Calculated properties

Task: estimate the PBEsol+DMFT result for hexagonal Ti₆HfAl (P6̄m2) (under biaxial strain of +1% in the (0001) plane).
Answer: electronic heat capacity coefficient γ 22.168 mJ/(mol K²)

Task: estimate the PBEsol+DMFT result for tetragonal VRu₈ (I4/mmm) (lattice parameters set to VNi₈ values).
Answer: electronic heat capacity coefficient γ 20.790 mJ/(mol K²)

Q: What does PBEsol+DMFT give for CsRbLaRuO6 (F-43m)?
A: The electronic heat capacity coefficient γ is 23.59 mJ/(mol K²).

Q: What does PBEsol+DMFT give for a nanosheet of hexagonal Co₂AsTe₂ (P6₃/mmc) (number of layers: 1)?
A: The electronic heat capacity coefficient γ is 9.420 mJ/(mol K²).